Within SevenNet-0 (machine-learned potential), Cs2NaP (space group P63/mmc) is found to have a volume of the conventional unit cell (8 atoms) of 303.5 Å³ and a volume per atom of 37.94 Å³.

1T-Nb2CS2 was studied in rev-vdW-DF2, where its volume of the conventional unit cell equals 79.47 Å³ and its number of formula units Z equals 1.

In3Ga2P3As2 (space group Imm2, No. 44) was studied in PET-OMAD-S (machine-learned potential), where its volume of the conventional unit cell equals 485.0 Å³ and its number of formula units Z equals 2.

Within SevenNet-0 (machine-learned potential), ZrNb2Co4Ge4 (space group Immm, No. 71) is found to have a volume of the conventional unit cell (Z = 2) of 318.9 Å³.